Simulation summary

- SnInAg6 (space group P-6m2): LDA energy of formation -0.05 eV per atom
- LaIr3 (space group R-3m): r2SCAN+rVV10 energy of formation -0.56 eV per atom
- MgGeTeO6 (space group P312): PBEsol energy of formation -1.70 eV per atom
- NiFeTa3 (space group Cmme), 2/2 SL: PET-OMat-S (machine-learned potential) energy of formation -0.08 eV per atom